Calculated properties

Crystal & Space group & Case & Method & Remark & Result \\
\hline
C$_{22}$H$_{32}$S$_4$ & P$\bar{1}$ & - & PBEsol+D3 & - & hole mass (harmonic mean over directions) 2.116 m_e \\
MgNa$_2$Si$_5$O$_{12}$ pyroxene & - & silicon vacancy (V$_\text{Si}$), Wyckoff 2f, x = 0.5, y = 0.85, z = 0.25, most favourable chemical potentials for this defect & r2SCAN with HSE06 band edges & - & formation energy with Fermi level at valence band top (charge +1) 6.72 eV; formation energy with Fermi level at valence band top (charge 0) 8.01 eV; formation energy with Fermi level at valence band top (charge -2) 12.67 eV; formation energy with Fermi level at valence band top (charge -3) 14.57 eV; formation energy with Fermi level at valence band top (charge -4) 19.35 eV \\
hexagonal GaN & - & vacancy–carbon defect pair (V$_\text{Ga}$–C$_\text{N}$) & DFT-HSE06 & C_N–v_Ga can rearrange into a lower defect & binding energy (positive if they attract) (Fermi level at the conduction band's bottom) -1.25 eV \\
CaPd6Ge4 & P-6m2 & - & DFT-r2SCAN & - & electrons per atom (filled shells, Pd 4d) 9.3; band centre from the Fermi level (filled shells, Pd 4d) -3.75 eV; electrons per atom (filled shells, Ge 4s) 1.5; band centre from the Fermi level (filled shells, Ge 4s) -9.26 eV; electrons per atom (filled shells, Ge 4p) 2.9; band centre from the Fermi level (filled shells, Ge 4p) -3.96 eV \\